{"compound": "trigonal Ta₂VS₆", "space_group": "P3̄1m", "method": "rev-vdW-DF2", "remark": "another spin order may be lower", "total magnetic moment [μB per formula unit]": 1.37}
{"compound": "cubic Pd₂HgPb", "space_group": "Fm3̄m", "method": "DFT-r2SCAN", "total magnetic moment per formula unit [μB]": 0.00}
{"compound": "monoclinic VSnS₄", "space_group": "C2/m", "method": "DFT (LDA)", "remark": "another spin order may be lower", "total spin moment [μB per formula unit]": 0.66}
{"compound": "hexagonal Mo₂Co₃Pt", "space_group": "P6̄m2", "method": "HSE12", "remark": "another spin order may be lower", "magnetic moment [μB per formula unit]": 8.03}
{"compound": "orthorhombic ThHfAsTe₂", "space_group": "Cmcm", "method": "DFT-r2SCAN", "net magnetic moment [μB/formula unit]": 0.00}
{"compound": "tetragonal Sc₂BC₂", "space_group": "I4/mmm", "method": "DFT-r2SCAN", "magnetic moment [μB per formula unit]": 0.00}
{"compound": "triclinic Bi₇PtSb₂₄S₄₈", "space_group": "P1", "method": "r²SCAN+rVV10", "remark": "the magnetic order is undecided", "magnetic moment per formula unit [μB]": 1.00}
{"compound": "tetragonal MoFePtNi", "space_group": "I4̄m2", "method": "AM05", "net magnetic moment [μB per formula unit]": 2.02}